Within r2SCAN meta-GGA, cubic SmN (space group Fm-3m, no. 225) is found to have an electron effective mass m* of 0.14 mₑ. Within r²SCAN with HSE06 band edges, Ga-site Zn in corundum-type Ga2O3 is found to have a (0/1-) acceptor level above the valence band of 1.44 eV and a (0/1-) acceptor level below the conduction band of 3.18 eV. Experimentally, Ga2O3 (β, C2/m) has a defect level above the valence band of 0.79 eV (film, for Zn, deep acceptor, Zn on Ga site, Mg-Zn co-doped, optical absorption). orthorhombic ZrTi2S (space group Pnma, no. 62) was studied in r2SCAN meta-GGA, where its Im ε_inter at ħω = 0.5 eV equals 75, its Im ε_inter at ħω = 0.75 eV equals 55, its Im ε_inter at ħω = 1 eV equals 35, its Im ε_inter at ħω = 1.25 eV equals 32, its Im ε_inter at ħω = 1.5 eV equals 27 and its Im ε_inter at ħω = 2 eV equals 25. Within HSE06 + spin-orbit coupling, electrons in orthorhombic Ba5Se4S (space group Immm, no. 71) is found to have a Seebeck coefficient (1e+18 cm⁻³ doping, 300 K) of -493 μV/K, a Seebeck coefficient (1e+19 cm⁻³ doping, 300 K) of -298 μV/K, a Seebeck coefficient (1e+20 cm⁻³ doping, 300 K) of -122 μV/K and a Seebeck coefficient (1e+21 cm⁻³ doping, 300 K) of -32 μV/K.